First-principles data

Within PBEsol+DMFT, tetragonal intermetallic TiCo<sub>5</sub>Al<sub>4</sub> (No. 123) is found to have an electronic specific heat coefficient of 21.76 mJ/(mol K²).

Within r2SCAN, quasi-harmonic to first order, at constant pressure, with the electrons' part, if any, PmPd4Hg (F-43m) is found to have a heat capacity at constant pressure at room temperature (r2SCAN) of 150.6 J/(mol K).

Within r²SCAN, monoclinic intermetallic Ag<sub>6</sub>Ga<sub>2</sub>Sn (No. 15) is found to have an energy above the convex hull of 64 meV per atom, a cohesive energy of 2.85 eV per atom, a N(E<sub>F</sub>) of 0.26 per eV per atom, an unrenormalized Sommerfeld coefficient γ<sub>0</sub> of 5.49 mJ/(mol K²), a theoretical density of 9.10 g/cm3 and a formation energy with SOC of 0.052 eV per atom.

Within r²SCAN, monoclinic intermetallic La<sub>4</sub>NiRh (No. 11) is found to have an energy above the convex hull of 38 meV per atom, a cohesive energy of 4.68 eV per atom, a N(E<sub>F</sub>) of 1.10 per eV per atom, an unrenormalized Sommerfeld coefficient γ<sub>0</sub> of 15.54 mJ/(mol K²) and a theoretical density of 6.90 g/cm3.